Computed values

Cs4Na2BiP (P-6m2) was studied in r2SCAN+rVV10, where its conventional cell volume equals 332.7 Å³, its number of atoms in the cell equals 8 and its volume per atom equals 41.59 Å³.
La₂SnO₂S₃ (Pnma) was studied in r2SCAN, where its unit cell volume equals 664.6 Å³ and its number of formula units Z equals 4.
HgZn₃Se₄ (P4̄3m) was studied in HSE06, where its unit cell volume equals 197.0 Å³ and its number of atoms in the cell equals 8.
PoO2 (P63/mmc) was studied in r2SCAN, where its volume of the conventional unit cell equals 733.0 Å³, its number of atoms in the cell equals 24 and its volume per atom equals 30.54 Å³.
Within TM, SrCa₃Zr₄O₁₂ (P4̄2m) is found to have a unit cell volume of 268.2 Å³, a number of formula units Z of 1 and a volume per atom of 13.41 Å³.
ZrReSi (P6̄2m) was studied in PBEsol, where its conventional cell volume (9 atoms) equals 141.7 Å³.
BeHg₂Zn₂Te₅ (R3m) was studied in PBEsol, where its unit-cell volume (hexagonal axes) equals 877.5 Å³ and its number of formula units Z equals 3.
Within MACE-MPA-0 (machine-learned potential), Ni₂Si (P6̄2m) is found to have a volume of the unit cell (9 atoms) of 99.08 Å³.
cubic Laves phase NaPt₂ was studied in CHGNet 0.3.0 (machine-learned potential), where its unit cell volume (Z = 8) equals 446.1 Å³ and its volume per atom equals 18.59 Å³.
Ca₂Pd₆Ga (C2/m) was studied in HSE06, where its unit cell volume (18 atoms) equals 328.5 Å³.
Within HSE06, K₂O (P3̄m1) is found to have a cell volume (Z = 1) of 93.04 Å³.
Within r2SCAN, MoAl2 (Immm) is found to have a unit cell volume of 90.36 Å³ and a number of atoms in the cell of 6.
CaAuZn₂ (R3m) was studied in LDA, where its conventional cell volume (hexagonal axes, 12 atoms) equals 233.0 Å³.
Within PET-MAD-S 1.6+D3(BJ) (machine-learned potential), CI₅NS₂ (P1̄) (remark: doubtful: it relaxed to a cell whose proportions differ from the given one's by over 8%) is found to have a conventional cell volume (18 atoms) of 676.7 Å³ and a volume per atom of 37.59 Å³.
HfZrN (P2/m) was studied in PBEsol, where its cell volume V equals 93.45 Å³ and its number of atoms in the cell equals 6.
NiCu₃In₂ (P3̄m1) was studied in HISS, where its cell volume V (6 atoms) equals 86.92 Å³.
HoAsO4 (I41/amd) was studied in r2SCAN, where its volume of the unit cell equals 309.4 Å³ and its number of formula units Z equals 4.
Within r2SCAN, MgScO(BO3) (Pnma) is found to have a unit cell volume (28 atoms) of 285.0 Å³.
Within r2SCAN, CsInZrTe3 (P21/c) is found to have a conventional cell volume (24 atoms) of 931.7 Å³ and a volume per atom of 38.82 Å³.
Pb2ZrO2Se2 (I4/mmm) was studied in SevenNet-0 (machine-learned potential), where its volume of the unit cell (Z = 2) equals 296.6 Å³.
Ru₃Pt₃Ga₁₀ (P4̄n2) was studied in r2SCAN, where its volume of the conventional unit cell (32 atoms) equals 489.9 Å³.
Hg₆S₃F₂ (Fmm2) was studied in r2SCAN+D4, where its unit cell volume (44 atoms) equals 1011 Å³.
Within PBEsol, Sc₂GaIn₃N₆ (C2/m) is found to have a unit-cell volume (24 atoms) of 279.0 Å³.
Within PET-OMat-S (machine-learned potential), TaVN2 (P-6m2) is found to have a cell volume of 39.34 Å³ and a number of formula units Z of 1.
KV₈O₁₃ (P1) was studied in PBE+U, where its volume of the unit cell (22 atoms) equals 256.5 Å³.
Within PBEsol, Sn6SSe2Te3 (C2/m) is found to have a unit cell volume of 674.3 Å³ and a number of formula units Z of 2.
La₂Cu₅Al₅ (Pmmm) was studied in r2SCAN, where its volume of the unit cell equals 207.0 Å³ and its number of formula units Z equals 1.
Ni₃PdAu₄Bi₈ (P3̄m1) was studied in PET-OMat-S (machine-learned potential), where its cell volume V (Z = 1) equals 376.9 Å³.
NiAs-type PtSn was studied in PET-OMat-S (machine-learned potential), where its unit-cell volume equals 83.21 Å³ and its number of atoms in the cell equals 4.
Within PBEsol, Ga₅N₃Sb₂ (R3m) is found to have a conventional cell volume (hexagonal axes) of 492.1 Å³ and a number of formula units Z of 3.
Within r2SCAN+D4, GeSeS (C2/c) is found to have a conventional cell volume of 629.0 Å³, a number of atoms in the cell of 24 and a volume per atom of 26.21 Å³.
Within PET-OMAD-S (machine-learned potential), In₃AsSb₂ (P3m1) is found to have a unit cell volume of 194.7 Å³ and a number of atoms in the cell of 6.